Calculations on zinc-blende SnSi with HSE06 (remark: doubtful: it includes the strain energy of another functional's geometry) yield an enthalpy of mixing ΔH_mix with respect to pure Fd-3m silicon and Fd-3m tin of 147.6 meV per atom.